Co6MnTiSc4 in No. 164 | PET-OMat-S (machine-learned potential) | lowest optical phonon frequency at Γ (imaginary shown as negative): 91.33 cm^-1
BaTeO4(001) in No. 14, 13.5 Å thick layer | r2SCAN meta-GGA | conduction band minimum below the vacuum level: 2.5 eV
Pd2YSr in No. 123 | r2SCAN meta-GGA | average Bader volume of Sr: 19.7 Å^3 | average Bader volume of Y: 15.3 Å^3 | average Bader volume of Pd: 29.6 Å^3
FrSnP in P63mc | r2SCAN+rVV10 | zz component of the Fr electric-field-gradient tensor in its principal axis system: -32.9 ×10²¹ V/m² | ηQ(Fr): 0.00 | zz component of the Sn electric-field-gradient tensor in its principal axis system: -16.3 ×10²¹ V/m² | ηQ(Sn): 0.00 | zz component of the P electric-field-gradient tensor in its principal axis system: -4.35 ×10²¹ V/m² | ηQ(P): 0.00
GaInZnO4 in No. 160, sodium-on-indium substitution (NaIn) | r2SCAN with HSE06 band edges (remark: further charges may be stable) | full width at half maximum of the emission band at 300 K for electron capture at charge -1: 0.56 eV
wurtzite MgTe | r2SCAN+rVV10 | heat capacity per unit mass at 300 K: 0.309 J/(g K)
Nb2ZrZnO8 in No. 3 | r2SCAN meta-GGA (remark: signs depend on the cell's orientation) | piezoelectric strain coefficient d34: -25.3 pC/N | piezoelectric strain coefficient d36: -32.9 pC/N
Ba2Ca3Bi4 in P21/c | HSE06+SOC | intrinsic S at T = 300 K along the principal axis with the smallest σ: -270 μV K⁻¹ | intrinsic S at T = 600 K along the principal axis with the smallest σ: -145 μV K⁻¹ | intrinsic S at T = 900 K along the principal axis with the smallest σ: -123 μV K⁻¹